First-principles data

r2SCAN+rVV10 gives CsCaI2Br in P4/mmm a m*_DOS (electrons) of 0.75 m₀, a conduction-band effective DOS at 300 K of 1.6e+19 cm^-3, a ΔE to next CB of 0.18 eV, an effective mass of holes of 1.2 m₀, a m_h* (DOS) of 2.2 m₀ and a valence band effective density of states N_v at 300 K of 8.1e+19 cm^-3.
r2SCAN+rVV10 predicts that SbF4 in P21/c has a m*_DOS (electrons) of 1.4 m₀, a conduction-band effective DOS at 300 K of 3.9e+19 cm^-3, a ΔE to next CB of 0.12 eV, an effective mass of holes of 4.9 m₀, a m_h* (DOS) of 4.6 m₀ and a valence band effective density of states N_v at 300 K of 2.5e+20 cm^-3.
r2SCAN+U predicts that CaMnO8Se2 in I-4m2, no. 119 has a m*_DOS (electrons) of 0.50 m₀, a conduction-band effective DOS at 300 K of 8.8e+18 cm^-3, an energy offset of the next same-spin conduction band of 1.15 eV, an effective mass of holes of 8.5 m₀, a m_h* (DOS) of 14 m₀ and a valence band effective density of states N_v at 300 K of 1.3e+21 cm^-3.
r2SCAN+rVV10 predicts that I6In2KPu in R3, no. 146 has a m*_DOS (electrons) of 16 m₀, a conduction-band effective DOS at 300 K of 1.6e+21 cm^-3, an energy offset of the next same-spin conduction band of 0.01 eV, an energy distance to the bottom of the conduction band of opposite spin of 1.70 eV, an effective mass of holes of 1.0 m₀ and a m_h* (DOS) of 0.63 m₀.
r2SCAN+U gives Cr2InMnO6 in P1, no. 1 a m*_DOS (electrons) of 7.1 m₀, a conduction-band effective DOS at 300 K of 4.7e+20 cm^-3, an energy offset of the next same-spin conduction band of 1.45 eV, an effective mass of holes of 6.4 m₀, a m_h* (DOS) of 8.6 m₀ and a valence band effective density of states N_v at 300 K of 6.3e+20 cm^-3.
r2SCAN gives IrNb2RhSn2 in Pm, no. 6 a m*_DOS (electrons) of 0.63 m₀, a conduction-band effective DOS at 300 K of 1.3e+19 cm^-3, a ΔE to next CB of 0.00 eV, an effective mass of holes of 0.57 m₀, a m_h* (DOS) of 0.91 m₀ and a valence band effective density of states N_v at 300 K of 2.2e+19 cm^-3.
r2SCAN predicts that Ag2Cs3O4 in Cmcm, no. 63 has a m*_DOS (electrons) of 14 m₀, a conduction-band effective DOS at 300 K of 1.4e+21 cm^-3, an energy offset of the next same-spin conduction band of 0.10 eV, an effective mass of holes of 13 m₀, a m_h* (DOS) of 9.9 m₀ and a valence band effective density of states N_v at 300 K of 7.8e+20 cm^-3.
r2SCAN gives Na7O6Pa in R3, no. 146 a m*_DOS (electrons) of 0.63 m₀, a conduction-band effective DOS at 300 K of 1.3e+19 cm^-3, a ΔE to next CB of 0.47 eV, an effective mass of holes of 4.6 m₀, a m_h* (DOS) of 12 m₀ and a valence band effective density of states N_v at 300 K of 1e+21 cm^-3.